First-principles data

crystal & space group & method & result \\
\hline
Al$_{2}$Nb$_{4}$C & #227 & r²SCAN & unscreened free-electron (Drude) plasma energy 2.28 eV; energy of the lowest plasmon mode 18.88 eV; plasmonic FOM (−Re ε/Im ε) at 633 nm 0.04; solar absorptance of an opaque sample 41 %; visible light transmittance of a 10 nm film 21 %; mean imaginary dielectric constant ε₂ due to interband transitions at wavelengths of 800 to 2500 nm 50 \\
Fe4OF7 & Cc & r2SCAN+U & volume 12 Å³ per atom \\